First-principles data

Crystal & Case & Functional & Result \\
\hline
gold (110) (Fm3̄m)/niobium iron antimonide (110) (F4̄3m) stack & - & r²SCAN+rVV10 & shortest distance across 2.56 Å; interface dipole 0.823 eV \\
B3 aluminium arsenide & silicon-silicon pair (Si_Al–Si_Al) & DFT-HSE06 & net spin moment (charge +2) 0 μB; net spin moment (charge 0) 0 μB \\